* Li2TeO3 (C2/c), at 600 K: r²SCAN+rVV10 frequency at which the normalised accumulated lattice thermal conductivity reaches 50% 60 1/cm, frequency at which the normalised accumulated lattice thermal conductivity reaches 90% 275 1/cm
* monoclinic ThWO$_4$(TeO$_3$) (P2$_1$/c), evaluated at temperature T = 600 K: r2SCAN meta-GGA frequency at which the normalised accumulated lattice thermal conductivity reaches 50% 64 1/cm, frequency at which the normalised accumulated lattice thermal conductivity reaches 90% 481 1/cm
* Ca2CrNbO6 (P21/c), at 600 K: r²SCAN+U frequency at which the normalised accumulated lattice thermal conductivity reaches 50% 83 1/cm, frequency at which the normalised accumulated lattice thermal conductivity reaches 90% 278 1/cm
* tetragonal Mn$_2$VF$_6$ (P4$_2$/mnm), evaluated at temperature T = 300 K: r²SCAN+U frequency at which the normalised accumulated lattice thermal conductivity reaches 50% 75 1/cm, frequency at which the normalised accumulated lattice thermal conductivity reaches 90% 184 1/cm
* BaNiC2 (Amm2), at 600 K: r2SCAN meta-GGA frequency at which the normalised accumulated lattice thermal conductivity reaches 50% 72 1/cm, frequency at which the normalised accumulated lattice thermal conductivity reaches 90% 184 1/cm
* hexagonal CrVS$_4$ (P-6m2), evaluated at temperature T = 300 K: r²SCAN+rVV10 frequency at which the normalised accumulated lattice thermal conductivity reaches 50% 99 1/cm, frequency at which the normalised accumulated lattice thermal conductivity reaches 90% 195 1/cm
* orthorhombic Ba$_3$BAsS$_7$ (Pnma), evaluated at temperature T = 300 K: r²SCAN+rVV10 frequency at which the normalised accumulated lattice thermal conductivity reaches 50% 33 1/cm, frequency at which the normalised accumulated lattice thermal conductivity reaches 90% 122 1/cm
* Ta4AlC3 (P63/mmc), at 600 K: r2SCAN meta-GGA frequency at which the normalised accumulated lattice thermal conductivity reaches 50% 120 1/cm, frequency at which the normalised accumulated lattice thermal conductivity reaches 90% 167 1/cm
* monoclinic AgRu(PO$_4$)$_2$ (C2/m), evaluated at temperature T = 600 K: r2SCAN meta-GGA frequency at which the normalised accumulated lattice thermal conductivity reaches 50% 99 1/cm, frequency at which the normalised accumulated lattice thermal conductivity reaches 90% 306 1/cm
* orthorhombic Ca$_5$Al$_2$P$_6$ (Pbam), evaluated at temperature T = 300 K: r2SCAN meta-GGA frequency at which the normalised accumulated lattice thermal conductivity reaches 50% 71 1/cm, frequency at which the normalised accumulated lattice thermal conductivity reaches 90% 183 1/cm
* monoclinic BaHfGe$_2$O$_7$ (C2), evaluated at temperature T = 300 K: r2SCAN meta-GGA frequency at which the normalised accumulated lattice thermal conductivity reaches 50% 57 1/cm, frequency at which the normalised accumulated lattice thermal conductivity reaches 90% 175 1/cm
* YAsS3 (Ama2), at 600 K: r²SCAN+rVV10 frequency at which the normalised accumulated lattice thermal conductivity reaches 50% 35 1/cm, frequency at which the normalised accumulated lattice thermal conductivity reaches 90% 147 1/cm
* monoclinic YAsP$_4$ (P2$_1$/m), evaluated at temperature T = 300 K: r2SCAN meta-GGA frequency at which the normalised accumulated lattice thermal conductivity reaches 50% 60 1/cm, frequency at which the normalised accumulated lattice thermal conductivity reaches 90% 129 1/cm
* La6IrO12 (R-3), at 600 K: r2SCAN meta-GGA frequency at which the normalised accumulated lattice thermal conductivity reaches 50% 53 1/cm, frequency at which the normalised accumulated lattice thermal conductivity reaches 90% 134 1/cm
* trigonal Ba$_4$Ir$_2$O$_9$ (P-3m1), evaluated at temperature T = 300 K: r2SCAN meta-GGA frequency at which the normalised accumulated lattice thermal conductivity reaches 50% 47 1/cm, frequency at which the normalised accumulated lattice thermal conductivity reaches 90% 142 1/cm
* monoclinic Ba$_2$Zr$_3$S$_8$ (C2/m), evaluated at temperature T = 600 K: r²SCAN+rVV10 frequency at which the normalised accumulated lattice thermal conductivity reaches 50% 33 1/cm, frequency at which the normalised accumulated lattice thermal conductivity reaches 90% 108 1/cm